First-principles data

With r²SCAN+rVV10, we obtain for triclinic C13H12Br2N2Zn (P-1, triclinic) an electric field gradient Vzz at Zn of 4.86 ×10²¹ V/m², an asymmetry parameter of the electric field gradient at Zn of 0.35, a size of the Zn NMR quadrupolar coupling CQ of 14.3 MHz and a highest-frequency Zn NQR line of 4.20 MHz.
With DFT-r2SCAN, we obtain for MgCu2-type BaRh2 a one-dimensional rms displacement of Ba atoms at 298 K of 0.097 Å and a one-dimensional rms displacement of Rh atoms at 298 K of 0.102 Å.